First-principles data

| compound | space group | case | functional | remark | result |
|---|---|---|---|---|---|
| Hf5Ga3 contact to 6H-SiC(0001) | - | - | r2SCAN with HSE06 band edges | this method failed its lab check | barrier height Φ_Bn 0.76 eV; barrier height Φ_Bp 2.15 eV |
| monoclinic Bi2Cu(SeO3)4 | P2_1/c, #14 | - | r2SCAN+U | - | average Bi Bader charge 2.12 e; average Cu Bader charge 1.24 e; average Se Bader charge 2.07 e; average O Bader charge -1.15 e |
| NaCl-type BaTe | - | - | r2SCAN0 | - | theoretical minimum vertical gap between the valence and conduction bands 3.62 eV |
| tetragonal HfTa7Ge8As7Se | P4mm, #99 | - | r2SCAN | - | formation energy from the elements -0.46 eV/atom |
| Ba2CaB6O12 | R-3c | at 300 K | r2SCAN | - | median speed of heat-carrying phonons 2.9 km s⁻¹ |
| cubic AlTa3N4 | Pm-3m, #221 | (111) surface plane, terminated by 4 N over AlTa3 | r2SCAN | - | work function φ 4.05 eV |
| Li3SbSe4 | I-42m | - | r2SCAN+rVV10 | - | Bader volume averaged over Li sites 3.8 Å^3; Bader volume averaged over Sb sites 22.6 Å^3; Bader volume averaged over Se sites 41.2 Å^3 |
| Na2Mn2Si2O7 | P21/c | - | r2SCAN+U | - | maximum integrated spin magnetization within an atomic sphere 4.10 μ_B; mean spin splitting ⟨ΔE_s⟩ of the filled bands (topmost 1 eV) 0.005 eV; avg. spin splitting (CBM to CBM + 1 eV) 0.019 eV; energy by which the best altermagnetic configuration is favored over the best non-altermagnetic one 0.1 meV per magnetic atom |
| monoclinic YHfGe2N5 | P2_1/m, #11 | - | r2SCAN | - | theoretical minimum vertical gap between the valence and conduction bands 1.81 eV |
| orthorhombic Sc2TiO5 | Cmc2_1, #36 | - | HSE06 | - | theoretical minimum vertical gap between the valence and conduction bands 5.03 eV; theoretical band-gap energy (incl. SOC) 4.98 eV |
| beta-Ga2O3 | C2/m, #12 | vacancy-fluorine pair (V_O–F_O) | HSE06 | - | total spin moment for q = +3 0 μ_B; total spin moment for q = +1 0 μ_B |
| Mg(NH3)2Cl2 | C2/m | Al on Mg's site, in equilibrium with the phases into which the crystal would decompose | r2SCAN+rVV10 with HSE06 band edges | The perfect crystal gains by a distortion that a defect or a carrier set off in another calculation, so it is probably unstable at 0 K, and these numbers are for the undistorted form | defect formation energy E^f for a mid-gap Fermi level 0.74 eV |